{"compound": "tetragonal La2 Ni1 O2", "space_group": "I4/mmm", "method": "r2SCAN+rVV10", "unit cell volume (Z = 2) [Å³]": 199.6}
{"compound": "cubic Pd12 Ta1", "space_group": "Im3̄", "method": "r2SCAN-L", "volume of the conventional unit cell [Å³]": 415.5, "number of atoms in the cell": 26}
{"compound": "cubic Ag1 Al12 Au3", "space_group": "Im3̄m", "method": "EAM (force field)", "conventional cell volume [Å³]": 537.7, "number of formula units Z": 2}
{"compound": "chalcopyrite lithium indium ditelluride", "space_group": "I4̄2d", "method": "r2SCAN+rVV10", "unit cell volume [Å³]": 524.5, "number of formula units Z": 4, "volume per atom [Å³]": 32.78}
{"compound": "rhombohedral Mn4 Pt3", "space_group": "R3", "method": "DFT (PBEsol)", "remark": "not the ground state; doubtful: the cells may be in different spin or electronic states, so their differences needn't come from the stated change", "cell volume (hexagonal axes, Z = 3) [Å³]": 297.6, "volume per atom [Å³]": 14.17}
{"compound": "orthorhombic Hf1 La1 O1", "space_group": "Pmma", "method": "r2SCAN+rVV10", "volume of the unit cell (Z = 26) [Å³]": 1459, "volume per atom [Å³]": 18.70}
{"compound": "pyrochlore lanthanum dititanate", "space_group": "Fd3̄m", "method": "PET-MAD-S 1.6+D3(BJ) (machine-learned potential)", "volume of the unit cell (Z = 8) [Å³]": 1122}
{"compound": "Cs2Pu3Br8", "space_group": "C2/m", "method": "r2SCAN+rVV10", "cell volume V (Z = 2) [Å³]": 1015}
{"compound": "tetragonal Au1 Se2 Tl1", "space_group": "P4/mbm", "method": "r2SCAN+rVV10", "unit cell volume [Å³]": 213.0, "number of atoms in the cell": 8}
{"compound": "orthorhombic Hf3 O8 Ti1", "space_group": "Amm2", "method": "PET-OMAD-S (machine-learned potential)", "unit cell volume [Å³]": 254.3, "number of formula units Z": 2, "volume per atom [Å³]": 10.60}
{"compound": "monoclinic As1 Ga1 In1 Sb1", "space_group": "Cm", "method": "revPBE+D3(BJ)", "unit-cell volume [Å³]": 452.9, "number of formula units Z": 4}
{"compound": "orthorhombic Ge3 Ru4 Si3", "space_group": "C222", "method": "PET-MAD-S 1.6 (machine-learned potential)", "volume of the conventional unit cell (40 atoms) [Å³]": 583.7, "volume per atom [Å³]": 14.59}
{"compound": "tetragonal Ag2 Be1 Ge1 Te4", "space_group": "I4̄", "method": "r2SCAN+rVV10", "cell volume [Å³]": 451.4, "number of formula units Z": 2, "volume per atom [Å³]": 28.21}
{"compound": "tetragonal La1 Ni1 Pt1 Si2", "space_group": "I4mm", "method": "MACE-MPA-0 (machine-learned potential)", "unit cell volume (10 atoms) [Å³]": 176.8}
{"compound": "trigonal Cr2 Mo1 N4 V1", "space_group": "P3m1", "method": "TM", "unit cell volume (8 atoms) [Å³]": 69.67, "volume per atom [Å³]": 8.708}
{"compound": "β-vanadia", "method": "r2SCAN+D3(BJ)", "unit-cell volume [Å³]": 156.4, "number of atoms in the cell": 14}
{"compound": "cubic Al1 Ni4 Sb1", "space_group": "F4̄3m", "method": "PET-OMat-S (machine-learned potential)", "unit cell volume [Å³]": 317.2, "number of atoms in the cell": 24, "volume per atom [Å³]": 13.22}
{"compound": "tetragonal As1 La1 Pt1", "space_group": "I4₁md", "method": "SevenNet-0 (machine-learned potential)", "unit cell volume (12 atoms) [Å³]": 276.1}
{"compound": "orthorhombic Mg2 Pb3 Se4 Te1", "space_group": "Imm2", "method": "MACE-MPA-0 (machine-learned potential)", "volume of the unit cell [Å³]": 723.3, "number of atoms in the cell": 20, "volume per atom [Å³]": 36.17}
{"compound": "LiV2O4", "space_group": "Fd-3m", "method": "SCAN", "unit cell volume [Å³]": 551.6, "number of atoms in the cell": 56}
{"compound": "rhombohedral Nb1 O12 Sb6", "space_group": "R3̄", "method": "DFT (r2SCAN)", "cell volume V (hexagonal axes) [Å³]": 912.6, "number of formula units Z": 3}
{"compound": "L12 FePd₃", "method": "DFT (PBE)", "unit cell volume (Z = 1) [Å³]": 58.88}
{"compound": "cubic Ba2 Np1 O6 Ru1", "space_group": "Fm3̄m", "method": "DFT (r2SCAN)", "cell volume [Å³]": 577.6, "number of formula units Z": 4, "volume per atom [Å³]": 14.44}
{"compound": "CdSiN2", "space_group": "I-42d", "method": "SOGGA", "volume of the unit cell (16 atoms) [Å³]": 187.1, "volume per atom [Å³]": 11.69}